Computed values

PET-OMAD-S (machine-learned potential) gives tin silicide (SnSi$_{5}$) (I$\bar{4}$m2) a lowest q = 0 optical phonon frequency ν$_{opt}$ (minus sign if imaginary) of 75.59 1/cm, a κ$_{l}$,avg (300 K) of 29.26 W/mK, a κ$_{L}$ (⊥ c, 300 K) of 34.55 W/mK, a c-axis lattice thermal conductivity at room temperature of 18.69 W/mK and an average κ$_{L}$ at room temperature (isotopically pure) of 31.24 W/mK. r2SCAN gives intermetallic YScMgIn (F$\bar{4}$3m) an yttrium 4d occupation number per atom of 2.5, a barycentre of the filled part of the Y 4d band referenced to the Fermi energy of -1.65 eV, a scandium 3d occupation number per atom of 1.8, a barycentre of the filled part of the Sc 3d band referenced to the Fermi energy of -1.17 eV, an indium 5s occupation number per atom of 1.2 and a barycentre of the filled part of the In 5s band referenced to the Fermi energy of -5.97 eV. HSE06 gives manganese hexafluorotitanate (Fm$\bar{3}$m) a calculated smallest valence-to-conduction band separation at the same k-point of 4.02 eV. HSE06 predicts that cesium hexafluorostannate (Fm$\bar{3}$m) has a calculated band-gap energy of 8.16 eV. r2SCAN predicts that calcium cobalt silver germanide (CaCoAgGe) (P4/nmm) has an unscreened free-carrier plasma energy ħω_p of 4.20 eV, a lowest bare plasma energy over all polarisations of 3.44 eV, a lowest plasmon energy of 12.68 eV, a plasmonic quality factor −ε$_{1}$/ε$_{2}$ at 633 nm of 0.43, a solar absorptance at zero transmittance of 44 % and a light transmittance τ$_{v}$ of a 10 nm layer of 42 %. r2SCAN gives Ca2VO4Cl (Pbcm) an rms vibrational amplitude of O in the a direction at 298 K of 0.099 Å, an rms vibrational amplitude of O in the b direction at 298 K of 0.095 Å, an O c-axis RMS displacement at 298 K of 0.104 Å, an rms vibrational amplitude of Cl in the a direction at 298 K of 0.126 Å, an rms vibrational amplitude of Cl in the b direction at 298 K of 0.140 Å and a Cl c-axis RMS displacement at 298 K of 0.106 Å. MACE-MPA-0 (machine-learned potential) predicts that Si$_{4}$AsN$_{3}$O$_{2}$ (Cc) (P1 chemical order, 31% hetero-pairs) has a v$_{t}$ (polycrystal) of 4.349 km/s and a Debye temperature Θ$_{D}$ from the average sound velocity of 598.2 K. HSE06 gives InMnVF6 (P312) (-3.6% uniaxial strain along [11-20], other dimensions held) a magnetic moment per atom of 0.78 μB/atom. r2SCAN predicts that intermetallic Y$_{4}$Ag$_{3}$In (R$\bar{3}$m) has a (ρλ)_max (worst transport axis) of 16.2 ×10⁻¹⁶ Ω m². DD-RSH-CAM with spin-orbit coupling predicts that GeSiO$_{4}$ (Cmmm) has a calculated energy by which the lowest direct gap exceeds the band gap with the DD-RSH-CAM functional of 0.00 eV. r2SCAN gives Sm3Pt7Sb4 (C2/m) a C$_{abs}$/V of a small sphere in water (400–700 nm) of 13 μm²/μm³ and a C$_{abs}$/V of a small sphere in water (700–1350 nm) of 5.8 μm²/μm³. r2SCAN+rVV10 predicts that rhombohedral PdCoO$_{2}$(0001) on trigonal CaCd$_{2}$P$_{2}$(0001) has a shortest interfacial contact distance of 2.35 Å and an interfacial dipole energy of 1.50 eV.